Computed values

scheelite-type MoPbO$_{4}$
functional: HSEsol
conventional cell volume (Z = 4): 349.2 Å³

monoclinic ZrO$_{2}$ [#14]
functional: rigid-ion Morse (force field)
cell volume V: 141.6 Å³
number of formula units Z: 4